Ca2MgAl2Se6 (space group P1, No. 1) by PET-OMat-S (machine-learned potential) → bulk modulus 26 GPa
WPO5 (space group P212121) by r²SCAN+U → bulk modulus 66 GPa
La3TiO6 (space group P-1, No. 2) by r²SCAN+U → bulk modulus 126 GPa
Zn2GeS4 (space group I-4, No. 82) by r2SCAN → bulk modulus 51 GPa